- trigonal Pb2Al2S3 (P-3m1, #164): DFT (r2SCAN) unit cell volume 345.0 Å³, number of atoms in the cell 14, volume per atom 24.64 Å³
- tetragonal Ba2Hg3As2O2 (I4/mmm, #139): PET-OMat-S (machine-learned potential) conventional cell volume 417.1 Å³, number of formula units Z 2, volume per atom 23.17 Å³
- tetragonal BaSrZrSnO6 (P4/nmm, #129): DFT (r2SCAN) unit cell volume (Z = 2) 282.5 Å³
- monoclinic Co2InSb (P21, #4): DFT (PBEsol) unit cell volume 120.9 Å³, number of formula units Z 2, volume per atom 15.11 Å³
- cubic RuCuZn2 (Fm-3m, #225): DFT (r2SCAN) unit cell volume 205.8 Å³, number of formula units Z 4
- tetragonal TaNb2Si2 (P4/mbm, #127): hybrid DFT (HSE06) cell volume 156.3 Å³, number of formula units Z 2
- tetragonal NbVB2 (I41md, #109): PET-OMat-S (machine-learned potential) volume of the conventional unit cell (16 atoms) 166.6 Å³
- trigonal Al5InSb6 (P31m, #157): DFT (PBE) cell volume 375.5 Å³, number of atoms in the cell 12
- rhombohedral Sc4Ag4Te7Se (R3m, #160): PET-OMAD-S (machine-learned potential) volume of the unit cell (hexagonal axes) 1214 Å³, number of formula units Z 3
- D022 niobium trialuminide: PBE+D3 volume of the conventional unit cell (Z = 2) 123.4 Å³, volume per atom 15.43 Å³
- monoclinic C20H12MnN2O4 (C2/c, #15): r2SCAN+rVV10 unit cell volume 1599 Å³, number of atoms in the cell 156
- trigonal NbVF6 (P312, #149): r2SCAN+U conventional cell volume (8 atoms) 106.2 Å³
- AgNbO2(O2) (Pc): DFT (r2SCAN) cell volume V 147.6 Å³, number of atoms in the cell 12, volume per atom 12.30 Å³
- rhombohedral Mg2AsBiO6 (R3, #146): DFT (PBEsol) unit cell volume (hexagonal axes, 30 atoms) 342.0 Å³
- orthorhombic silver sulfate: r2SCAN0 unit cell volume 760.5 Å³, number of atoms in the cell 56
- tetragonal Ta2NbSi2 (P4/mbm, #127): PET-OMAD-S (machine-learned potential) volume of the conventional unit cell 155.0 Å³, number of atoms in the cell 10, volume per atom 15.50 Å³